With HSE06, we obtain for NaMoIn2F6 [Fm-3m] a unit cell volume of 657.4 Å³ and a number of atoms in the cell of 40.

With r²SCAN, we obtain for Cs2SrSnCl6 [Fm-3m] a unit cell volume (40 atoms) of 1430 Å³.